Simulation summary

| Formula | Symmetry | Theory | Result |
|---|---|---|---|
| RuSnSi2As5 | P-1 | r²SCAN+rVV10 | unit cell volume 367.7 Å³; number of formula units Z 2 |
| BaPr₂ZnO₅ | I4/mcm, #140 | HSE | unit cell volume 539.3 Å³; number of atoms in the cell 36 |
| Mo12CoPtAl2 | Fm-3 | EAM (force field) | unit cell volume 1028 Å³; number of formula units Z 4 |
| CaPb2S3 | P-3m1 | OFR2 | unit cell volume (6 atoms) 149.1 Å³; volume per atom 24.86 Å³ |